Calculated properties

r²SCAN+U gives the (010) SrLaMnTaO₆ surface (Pc) (O-terminated, with O and SrO beneath) a calculated band gap at the surface of 2.94 eV.

r2SCAN meta-GGA gives the (100) ordered Sn₀.₅Si₀.₅F₃ surface (Fm-3m) (F-terminated, with SnSiF₄ beneath) a calculated band gap at the surface of 5.01 eV.

r²SCAN+rVV10 gives the (010) surface of SeS (Fddd) (ending in S over 2 Se) a calculated band gap at the surface of 1.30 eV.

r²SCAN+rVV10 predicts that the (110) BaSrAuAs surface (F-43m) (BaSrAuAs-terminated, with BaSrAuAs beneath) has a calculated band gap at the surface of 0.76 eV.

r²SCAN+U gives the (10-17) MnHfO₃ surface (R-3) (O-terminated, with Mn, O and HfO beneath) a calculated band gap at the surface of 3.28 eV.

r²SCAN+rVV10 predicts that the (010) Ba₂ZnAs₂ surface (Ibam) (Ba-terminated, with As beneath) has a calculated band gap at the surface of 0.88 eV.